DFT results

Calculations on Cs2CaZnAs2 (cesium calcium zinc arsenide) (P-4m2) with r²SCAN yield a cell volume of 194.4 Å³, a number of atoms in the cell of 6 and a volume per atom of 32.40 Å³.
Calculations on BaBi2CsNb3O12 (R32) with PBEsol yield a cell volume (hexagonal axes) of 1031 Å³ and a number of formula units Z of 3.
With HSE06, we obtain for Na4H3F (I4/mmm) a cell volume (16 atoms) of 215.1 Å³.
With r²SCAN, we obtain for Ca2La3Pb3 (P63/mcm) a cell volume of 549.6 Å³ and a number of formula units Z of 2.
With PET-OMat-S (machine-learned potential), we obtain for intermetallic NiCuAl (P3m1) a cell volume of 37.33 Å³, a number of atoms in the cell of 3 and a volume per atom of 12.44 Å³.
Calculations on Al2AsIn2Sb3 (P-4m2) with PBEsol yield a cell volume of 240.4 Å³ and a number of formula units Z of 1.
Calculations on intermetallic Nd2PdPb (P21/c) with r²SCAN yield a cell volume (48 atoms) of 1326 Å³ and a volume per atom of 27.63 Å³.
Calculations on TiPtSe4 (titanium platinum selenide) (C2/m) with r²SCAN+D3(BJ) yield a cell volume of 517.6 Å³ and a number of formula units Z of 4.
Calculations on 51R-silicon carbide (R3m) with PBEsol yield a cell volume (hexagonal axes, 102 atoms) of 1056 Å³.
With r²SCAN, we obtain for Ti3GaN (titanium gallium nitride) (Cmcm) a cell volume of 270.8 Å³, a number of formula units Z of 4 and a volume per atom of 13.54 Å³.
With r²SCAN, we obtain for Br2CsISn (P4/mmm) a cell volume (5 atoms) of 213.9 Å³.
With vdW-DF-C09, we obtain for Ga2PSb (Pmn21) a cell volume of 197.2 Å³ and a number of formula units Z of 2.
Calculations on Ba3F2N2Sr (Cm) with r²SCAN yield a cell volume of 349.6 Å³, a number of atoms in the cell of 16 and a volume per atom of 21.85 Å³.
Calculations on Ir2NiAu2 (R-3m) with optPBE-vdW yield a cell volume (hexagonal axes) of 231.2 Å³ and a number of atoms in the cell of 15.
Calculations on Pt2Ni3 (C2/m) with PET-OMat-S (machine-learned potential) yield a cell volume (Z = 2) of 128.7 Å³.
Calculations on In6WO12 (indium tungsten oxide) (R-3) with r²SCAN yield a cell volume (hexagonal axes) of 702.2 Å³, a number of atoms in the cell of 57 and a volume per atom of 12.32 Å³.